DFT results

At the r2SCAN+rVV10 level, CaLa2ScTe4 [P2/m] (remark: metallic, and in good metals electrons carry most of the heat) shows a B/G of 2.05, a longitudinal sound velocity of 3.99 km/s, a transverse wave speed c_T of 2.17 km/s, a mean sound speed of 2.42 km/s, a T_Debye of 230 K and a minimum phonon thermal conductivity of 0.47 W/(m·K).
At the DFT-r2SCAN level, Nb4GeC2As [#187] (remark: metallic, and in good metals electrons carry most of the heat) shows a B/G of 1.82, a longitudinal sound velocity of 6.82 km/s, a transverse wave speed c_T of 3.84 km/s, a mean sound speed of 4.28 km/s, a T_Debye of 524 K and a minimum phonon thermal conductivity of 1.4 W/(m·K).